## cubic AlPd4Li3 (Im-3m, no. 229)
PBEsol results
density: 7.61 g/cm³
energy above competing phases: 6 meV/atom
states at Fermi level: 0.25 per eV per atom

## orthorhombic Al6Pd5 (Immm, no. 71)
r2SCAN results
density: 7.02 g/cm³
energy above competing phases: 43 meV/atom
cohesive energy: 4.65 eV/atom
states at Fermi level: 0.30 per eV per atom

## YZr3Al8 (P3m1)
r2SCAN results
density: 4.40 g/cm³
energy above competing phases: 24 meV/atom
cohesive energy: 4.74 eV/atom
states at Fermi level: 0.40 per eV per atom

## tetragonal GaHf2Sb3 (P-4m2, no. 115)
rev-vdW-DF2 results
density: 9.91 g/cm³
energy above competing phases: -28 meV/atom
states at Fermi level: 0.39 per eV per atom